DFT results

r2SCAN+rVV10 predicts that Na3ErBi2Se6 [C2/m] has a unit cell volume (24 atoms) of 619.4 Å³. DFT-r2SCAN gives BaSr$_{3}$O$_{3}$ [R3m] a unit-cell volume (hexagonal axes) of 583.8 Å³, a number of atoms in the cell of 21 and a volume per atom of 27.80 Å³. DFT-PBEsol predicts that ZrSiC2 [P63mc] has a cell volume V (8 atoms) of 105.4 Å³. DFT-PBEsol gives Pa$_{3}$Sn$_{4}$ [I$\bar{4}$3d] a unit-cell volume of 741.2 Å³ and a number of formula units Z of 4. optB86b-vdW predicts that C15 LaAl$_{2}$ has a unit cell volume of 531.4 Å³ and a number of atoms in the cell of 24. r2SCAN+D3(BJ) gives SnTiS4 [P3m1] a unit-cell volume of 127.6 Å³, a number of atoms in the cell of 6 and a volume per atom of 21.26 Å³. optB88-vdW predicts that cubic CaVO$_{3}$ [Pm$\bar{3}$m] (remark: doubtful) has a unit cell volume (Z = 1) of 54.33 Å³. r2SCAN+U gives Mn$_{2}$F$_{5}$ [Cmmm] a unit cell volume (Z = 2) of 205.2 Å³. DFT-r2SCAN predicts that Na$_{2}$Pt$_{2}$In [P4/mbm] has a unit-cell volume of 212.6 Å³ and a number of atoms in the cell of 10. DFT-PBEsol predicts that tetragonal Bi$_{2}$Pd has a unit cell volume of 144.6 Å³ and a number of formula units Z of 2. PET-OMAD-S (machine-learned potential) predicts that In$_{2}$GaAlP$_{4}$ [Pm] has a volume of the conventional unit cell of 182.3 Å³ and a number of formula units Z of 1. DFT-PBEsol predicts that Ac$_{2}$Lu$_{2}$Te$_{5}$S [Cm] has a volume of the unit cell of 628.4 Å³, a number of formula units Z of 2 and a volume per atom of 31.42 Å³.